| crystal | functional | valence band offset (first layer relative to the second layer) [eV] | calculated Eg(first layer) [eV] | calculated Eg(second layer) [eV] |
|---|---|---|---|---|
| KNbO3/KTa0.75Nb0.25O3 on KNbO3(001) | a dielectric-dependent hybrid + spin-orbit coupling | 0.155 | 2.889 | 3.441 |
| PbZrO3/Ba0.5Sr0.5Zr0.75Sn0.25O3 heterojunction, coherently strained to (001)-oriented BaSnO3 | a dielectric-dependent hybrid + spin-orbit coupling | 1.226 | 3.521 | 5.966 |